We ran DFT (r2SCAN) on Ni$_{3}$C (trinickel carbide) (P6$_{3}$22) and found that its average QTAIM atomic volume of Ni is 10.2 Å3 and its average QTAIM atomic volume of C is 7.6 Å3.
We ran DFT (r2SCAN) on Ag$_{15}$Ca$_{2}$In$_{2}$ (R$\bar{3}$m) and found that its average QTAIM atomic volume of Ca is 15.5 Å3, its average QTAIM atomic volume of Ag is 20.3 Å3 and its average QTAIM atomic volume of In is 22.2 Å3.
We ran DFT (r2SCAN) on Ni$_{2}$RhTi$_{3}$ (P4/mmm) and found that its average QTAIM atomic volume of Ti is 10.1 Å3, its average QTAIM atomic volume of Ni is 16.9 Å3 and its average QTAIM atomic volume of Rh is 19.5 Å3.
We ran r2SCAN+rVV10 on AgEuSb (P6$_{3}$/mmc) and found that its average QTAIM atomic volume of Eu is 21.2 Å3, its average QTAIM atomic volume of Ag is 23.7 Å3 and its average QTAIM atomic volume of Sb is 34.2 Å3.